Calculated properties

r²SCAN gives Mo8Si15 in C2/m a volume of the conventional unit cell of 618.7 Å³, a number of formula units Z of 2 and a volume per atom of 13.45 Å³.
vdW-DF3-opt2 gives Ta2AlC MAX phase in P63/mmc a volume of the conventional unit cell of 114.1 Å³ and a number of formula units Z of 2.
GGA-PBEsol gives MgZnHg2SeTe3 in Aem2 a volume of the conventional unit cell of 983.3 Å³, a number of formula units Z of 4 and a volume per atom of 30.73 Å³.
HSE06+D3 gives ordered In0.5Ga0.5Te in R3m a volume of the conventional unit cell (hexagonal axes, 12 atoms) of 373.7 Å³.
r2SCAN+rVV10 predicts that B2 VRu in Pm-3m has a volume of the conventional unit cell (2 atoms) of 26.68 Å³.
GGA-PBE predicts that ZnGeAsP in I2_12_12_1 has a volume of the conventional unit cell of 351.3 Å³ and a number of atoms in the cell of 16.
MACE-MPA-0 (machine-learned potential) predicts that LiBTe2 in R3m has a volume of the conventional unit cell (hexagonal axes, 12 atoms) of 281.9 Å³.
SevenNet-l3i5 (machine-learned potential) predicts that CaPdSeO6 in P312 has a volume of the conventional unit cell (Z = 1) of 116.1 Å³.
GGA-PBEsol predicts that Pb4SnTe5 in C2/m has a volume of the conventional unit cell of 659.4 Å³ and a number of formula units Z of 2.
PET-OMat-S (machine-learned potential) gives NaFeF3 in Cmcm a volume of the conventional unit cell (20 atoms) of 248.0 Å³.
GGA-PBEsol predicts that ZrNbF6 in I4/mmm has a volume of the conventional unit cell of 282.2 Å³, a number of atoms in the cell of 16 and a volume per atom of 17.64 Å³.
r²SCAN gives AlAg in Pmma a volume of the conventional unit cell (Z = 2) of 65.11 Å³.
GGA-PBEsol gives α-Sn in Fd-3m a volume of the conventional unit cell (8 atoms) of 279.7 Å³.
r²SCAN gives Mg5Pt6Cu in Immm a volume of the conventional unit cell of 361.7 Å³, a number of atoms in the cell of 24 and a volume per atom of 15.07 Å³.
GGA-PBEsol predicts that Na2YBiTe4 in P2/m has a volume of the conventional unit cell (8 atoms) of 251.4 Å³.
r²SCAN gives CrPd12 in Im-3 (remark: not the ground state) a volume of the conventional unit cell of 397.7 Å³, a number of formula units Z of 2 and a volume per atom of 15.30 Å³.
DFT-LDA predicts that 1T-PdSe2 has a volume of the conventional unit cell (3 atoms) of 56.08 Å³.
r²SCAN predicts that KGdF4 in Pnma has a volume of the conventional unit cell of 344.6 Å³ and a number of atoms in the cell of 24.
DFT-LDA gives MnNiPtAl in F-43m a volume of the conventional unit cell of 203.0 Å³ and a number of formula units Z of 4.
r²SCAN gives U4PuN5 in Cm a volume of the conventional unit cell (20 atoms) of 296.2 Å³.
r²SCAN predicts that Rb3Bi2(PO4)3 in C2/c has a volume of the conventional unit cell of 1199 Å³, a number of atoms in the cell of 80 and a volume per atom of 14.99 Å³.
r2SCAN+U predicts that Pu2BrF4 in R-3m has a volume of the conventional unit cell (hexagonal axes) of 365.2 Å³ and a number of atoms in the cell of 21.
DFT-LDA gives Rb3NbSe3Te in R3m a volume of the conventional unit cell (hexagonal axes, Z = 3) of 809.8 Å³ and a volume per atom of 33.74 Å³.
SevenNet-l3i5 (machine-learned potential) predicts that MgRh5P in P4/mmm has a volume of the conventional unit cell of 103.4 Å³ and a number of formula units Z of 1.